PBEsol run on ilmenite-type sodium niobium oxide (NaNbO3) finished: αV/3 (300 K) = 14.45 ×10⁻⁶ K⁻¹, overall Grueneisen parameter (T = 300 K) = 1.270, Cp(300 K) = 98.30 J/(mol K), entropy at 298.15 K = 100.60 J/(mol K); vs measured: NaNbO3 (rhombic, Pbcm): standard entropy 117 J/(mol K) (298 K)